Computed values

Calculations on PdPt2P6 [Pbca] with r2SCAN+rVV10 yield a computed energy band gap of 0.87 eV.
Calculations on MgMnAu$_{2}$ [Fm$\bar{3}$m, cubic] with HSE06 yield a computed energy band gap of 0.00 eV.
Calculations on AlPSe4 [C2/c] with r2SCAN+rVV10 yield a computed energy band gap of 1.64 eV.
With HSE06, we obtain for PdF2-type MgF$_{2}$ a computed energy band gap of 9.39 eV. Experiment gives MgF2 (P42/mnm) a band gap of 12.2 eV.